We ran PBEsol on SrCrF$_{4}$ [I4/mcm] (nonmagnetic calculation) (remark: doubtful: it relaxed to a cell whose proportions differ from the given one's by over 8%) and found that its total energy with respect to the ferromagnetically initialized calculation is 3021 meV per Cr atom.